Compound & Symmetry & Theory & Result \\
\hline
Co3 Ga2 Ge1 & Cmmm & r²SCAN & √⟨u_a²⟩ of Ge at 298 K 0.072 Å; root-mean-square displacement of germanium atoms along b at 298 K 0.067 Å; square root of the c-axis mean-square displacement (MSD) of Ge at 298 K 0.065 Å \\
Ba3 Mn1 S6 U1 & R-3c & r2SCAN+rVV10 & square root of the c-axis mean-square displacement (MSD) of Ba at 298 K 0.096 Å; root mean square atomic displacement (Ba, ⊥ c, 298 K) 0.095 Å; square root of the c-axis mean-square displacement (MSD) of Mn at 298 K 0.089 Å; root mean square atomic displacement (Mn, ⊥ c, 298 K) 0.109 Å; square root of the c-axis mean-square displacement (MSD) of U at 298 K 0.072 Å; root mean square atomic displacement (U, ⊥ c, 298 K) 0.083 Å \\
magnesium indium oxide & P4122 & r²SCAN & square root of the c-axis mean-square displacement (MSD) of Mg at 298 K 0.074 Å; root mean square atomic displacement (Mg, ⊥ c, 298 K) 0.074 Å; square root of the c-axis mean-square displacement (MSD) of In at 298 K 0.068 Å; root mean square atomic displacement (In, ⊥ c, 298 K) 0.067 Å; square root of the c-axis mean-square displacement (MSD) of O at 298 K 0.076 Å; root mean square atomic displacement (O, ⊥ c, 298 K) 0.076 Å \\
Ca3Al2(SeO3)6 & R-3c & r²SCAN & square root of the c-axis mean-square displacement (MSD) of O at 298 K 0.111 Å; root mean square atomic displacement (O, ⊥ c, 298 K) 0.088 Å \\
Ga2 S4 Te1 & I4/m & r2SCAN+rVV10 & square root of the c-axis mean-square displacement (MSD) of Ga at 298 K 0.080 Å; root mean square atomic displacement (Ga, ⊥ c, 298 K) 0.111 Å; square root of the c-axis mean-square displacement (MSD) of Te at 298 K 0.091 Å; root mean square atomic displacement (Te, ⊥ c, 298 K) 0.110 Å; square root of the c-axis mean-square displacement (MSD) of S at 298 K 0.095 Å; root mean square atomic displacement (S, ⊥ c, 298 K) 0.105 Å \\
Cu1 In1 Si1 Te4 & I-4 & r2SCAN+rVV10 & square root of the c-axis mean-square displacement (MSD) of Te at 298 K 0.119 Å; root mean square atomic displacement (Te, ⊥ c, 298 K) 0.115 Å \\
WRu3 & Pmmn & r²SCAN & √⟨u_a²⟩ of W at 298 K 0.058 Å; root-mean-square displacement of tungsten atoms along b at 298 K 0.053 Å; square root of the c-axis mean-square displacement (MSD) of W at 298 K 0.054 Å; √⟨u_a²⟩ of Ru at 298 K 0.055 Å; root-mean-square displacement of ruthenium atoms along b at 298 K 0.052 Å; square root of the c-axis mean-square displacement (MSD) of Ru at 298 K 0.052 Å \\
magnesium heptaboride & Imma & r²SCAN & √⟨u_a²⟩ of Mg at 298 K 0.146 Å; root-mean-square displacement of magnesium atoms along b at 298 K 0.093 Å; square root of the c-axis mean-square displacement (MSD) of Mg at 298 K 0.082 Å; √⟨u_a²⟩ of B at 298 K 0.056 Å; root-mean-square displacement of boron atoms along b at 298 K 0.059 Å; square root of the c-axis mean-square displacement (MSD) of B at 298 K 0.057 Å \\
Sr3MgSi2O8 & C2/c & r²SCAN & √⟨u_a²⟩ of Si at 298 K 0.065 Å; root-mean-square displacement of silicon atoms along b at 298 K 0.063 Å; square root of the c-axis mean-square displacement (MSD) of Si at 298 K 0.062 Å; √⟨u_a²⟩ of O at 298 K 0.104 Å; root-mean-square displacement of oxygen atoms along b at 298 K 0.094 Å; square root of the c-axis mean-square displacement (MSD) of O at 298 K 0.093 Å \\
Ga1 O5 Sb1 Sr1 & C2/c & r²SCAN & √⟨u_a²⟩ of Sr at 298 K 0.107 Å; root-mean-square displacement of strontium atoms along b at 298 K 0.070 Å; square root of the c-axis mean-square displacement (MSD) of Sr at 298 K 0.141 Å; √⟨u_a²⟩ of Ga at 298 K 0.069 Å; root-mean-square displacement of gallium atoms along b at 298 K 0.064 Å; square root of the c-axis mean-square displacement (MSD) of Ga at 298 K 0.073 Å \\
Ca1 Cl2 H2 Yb1 & P4mm & r²SCAN & square root of the c-axis mean-square displacement (MSD) of Ca at 298 K 0.115 Å; root mean square atomic displacement (Ca, ⊥ c, 298 K) 0.088 Å; square root of the c-axis mean-square displacement (MSD) of Yb at 298 K 0.111 Å; root mean square atomic displacement (Yb, ⊥ c, 298 K) 0.085 Å; square root of the c-axis mean-square displacement (MSD) of H at 298 K 0.152 Å; root mean square atomic displacement (H, ⊥ c, 298 K) 0.147 Å \\
ordered Sc4.5In1.5N & P-3m1 & r²SCAN & square root of the c-axis mean-square displacement (MSD) of Sc at 298 K 0.081 Å; root mean square atomic displacement (Sc, ⊥ c, 298 K) 0.082 Å; square root of the c-axis mean-square displacement (MSD) of In at 298 K 0.079 Å; root mean square atomic displacement (In, ⊥ c, 298 K) 0.079 Å; square root of the c-axis mean-square displacement (MSD) of N at 298 K 0.075 Å; root mean square atomic displacement (N, ⊥ c, 298 K) 0.075 Å \\
columbite-type nickel metavanadate & - & r2SCAN+U & √⟨u_a²⟩ of Ni at 298 K 0.070 Å; root-mean-square displacement of nickel atoms along b at 298 K 0.071 Å; square root of the c-axis mean-square displacement (MSD) of Ni at 298 K 0.063 Å; √⟨u_a²⟩ of V at 298 K 0.063 Å; root-mean-square displacement of vanadium atoms along b at 298 K 0.061 Å; square root of the c-axis mean-square displacement (MSD) of V at 298 K 0.061 Å \\
WCo3 & Pmmn & r²SCAN & √⟨u_a²⟩ of W at 298 K 0.056 Å; root-mean-square displacement of tungsten atoms along b at 298 K 0.056 Å; square root of the c-axis mean-square displacement (MSD) of W at 298 K 0.057 Å; √⟨u_a²⟩ of Co at 298 K 0.061 Å; root-mean-square displacement of cobalt atoms along b at 298 K 0.061 Å; square root of the c-axis mean-square displacement (MSD) of Co at 298 K 0.060 Å \\
K1 Na1 Se1 & Pnma & r2SCAN+rVV10 & √⟨u_a²⟩ of K at 298 K 0.141 Å; root-mean-square displacement of potassium atoms along b at 298 K 0.143 Å; square root of the c-axis mean-square displacement (MSD) of K at 298 K 0.155 Å; √⟨u_a²⟩ of Na at 298 K 0.147 Å; root-mean-square displacement of sodium atoms along b at 298 K 0.135 Å; square root of the c-axis mean-square displacement (MSD) of Na at 298 K 0.138 Å \\
O6 Pb1 Ra1 Si2 & Cmcm & r²SCAN & √⟨u_a²⟩ of Ra at 298 K 0.093 Å; root-mean-square displacement of radium atoms along b at 298 K 0.091 Å; square root of the c-axis mean-square displacement (MSD) of Ra at 298 K 0.085 Å; √⟨u_a²⟩ of Pb at 298 K 0.088 Å; root-mean-square displacement of lead atoms along b at 298 K 0.088 Å; square root of the c-axis mean-square displacement (MSD) of Pb at 298 K 0.094 Å \\